DFT results

compound	symmetry	method	result
barium pyroborate	P21/c	r2SCAN	rms atomic displacement of barium per Cartesian direction at 298 K 0.100 angstrom; rms atomic displacement of boron per Cartesian direction at 298 K 0.098 angstrom; rms atomic displacement of oxygen per Cartesian direction at 298 K 0.120 angstrom
FeMgO3	R-3	r2SCAN+U	rms atomic displacement of magnesium per Cartesian direction at 298 K 0.073 angstrom; rms atomic displacement of iron per Cartesian direction at 298 K 0.059 angstrom; rms atomic displacement of oxygen per Cartesian direction at 298 K 0.072 angstrom
BaSrC2O6	C2/c	r2SCAN	rms atomic displacement of barium per Cartesian direction at 298 K 0.098 angstrom; rms atomic displacement of strontium per Cartesian direction at 298 K 0.092 angstrom; rms atomic displacement of carbon per Cartesian direction at 298 K 0.098 angstrom; rms atomic displacement of oxygen per Cartesian direction at 298 K 0.124 angstrom
IrMn2Ba3O9	R-3m	r2SCAN+U	rms atomic displacement of barium per Cartesian direction at 298 K 0.086 angstrom; rms atomic displacement of manganese per Cartesian direction at 298 K 0.061 angstrom; rms atomic displacement of iridium per Cartesian direction at 298 K 0.062 angstrom; rms atomic displacement of oxygen per Cartesian direction at 298 K 0.086 angstrom
vacancy-ordered double perovskite cesium hexabromoplatinate	-	r2SCAN+rVV10	rms atomic displacement of cesium per Cartesian direction at 298 K 0.154 angstrom; rms atomic displacement of platinum per Cartesian direction at 298 K 0.118 angstrom; rms atomic displacement of bromine per Cartesian direction at 298 K 0.149 angstrom
IrNi2MgO6	R3	r2SCAN+U	rms atomic displacement of magnesium per Cartesian direction at 298 K 0.072 angstrom; rms atomic displacement of nickel per Cartesian direction at 298 K 0.064 angstrom; rms atomic displacement of iridium per Cartesian direction at 298 K 0.051 angstrom; rms atomic displacement of oxygen per Cartesian direction at 298 K 0.071 angstrom
rock-salt PbTe	Fm-3m	r2SCAN+rVV10	rms atomic displacement of lead per Cartesian direction at 298 K 0.141 angstrom; rms atomic displacement of tellurium per Cartesian direction at 298 K 0.113 angstrom
SrLaCuGaO5	Cm	r2SCAN	rms atomic displacement of strontium per Cartesian direction at 298 K 0.081 angstrom; rms atomic displacement of lanthanum per Cartesian direction at 298 K 0.077 angstrom; rms atomic displacement of copper per Cartesian direction at 298 K 0.074 angstrom; rms atomic displacement of gallium per Cartesian direction at 298 K 0.073 angstrom; rms atomic displacement of oxygen per Cartesian direction at 298 K 0.097 angstrom
LiP5	Pna21	r2SCAN	rms atomic displacement of lithium per Cartesian direction at 298 K 0.255 angstrom; rms atomic displacement of phosphorus per Cartesian direction at 298 K 0.104 angstrom
alpha-Sr2CuB2O6	-	r2SCAN	rms atomic displacement of strontium per Cartesian direction at 298 K 0.088 angstrom; rms atomic displacement of copper per Cartesian direction at 298 K 0.080 angstrom; rms atomic displacement of boron per Cartesian direction at 298 K 0.085 angstrom; rms atomic displacement of oxygen per Cartesian direction at 298 K 0.099 angstrom
Ga4Ca3O9	Cmm2	r2SCAN	rms atomic displacement of calcium per Cartesian direction at 298 K 0.093 angstrom; rms atomic displacement of gallium per Cartesian direction at 298 K 0.074 angstrom; rms atomic displacement of oxygen per Cartesian direction at 298 K 0.093 angstrom
PuSrCs2O6	Fm-3m	r2SCAN	rms atomic displacement of cesium per Cartesian direction at 298 K 0.106 angstrom; rms atomic displacement of strontium per Cartesian direction at 298 K 0.086 angstrom; rms atomic displacement of plutonium per Cartesian direction at 298 K 0.069 angstrom; rms atomic displacement of oxygen per Cartesian direction at 298 K 0.113 angstrom
ZrFe4Si2	Pnnm	r2SCAN	rms atomic displacement of zirconium per Cartesian direction at 298 K 0.073 angstrom; rms atomic displacement of iron per Cartesian direction at 298 K 0.067 angstrom; rms atomic displacement of silicon per Cartesian direction at 298 K 0.070 angstrom
LiHoO2	P21/c	r2SCAN	rms atomic displacement of lithium per Cartesian direction at 298 K 0.131 angstrom; rms atomic displacement of holmium per Cartesian direction at 298 K 0.065 angstrom; rms atomic displacement of oxygen per Cartesian direction at 298 K 0.081 angstrom
CuGaTeS	Cc	r2SCAN	rms atomic displacement of copper per Cartesian direction at 298 K 0.121 angstrom; rms atomic displacement of gallium per Cartesian direction at 298 K 0.098 angstrom; rms atomic displacement of tellurium per Cartesian direction at 298 K 0.093 angstrom; rms atomic displacement of sulfur per Cartesian direction at 298 K 0.093 angstrom
half-Heusler PtLuSb	F-43m	r2SCAN	rms atomic displacement of lutetium per Cartesian direction at 298 K 0.070 angstrom; rms atomic displacement of platinum per Cartesian direction at 298 K 0.076 angstrom; rms atomic displacement of antimony per Cartesian direction at 298 K 0.069 angstrom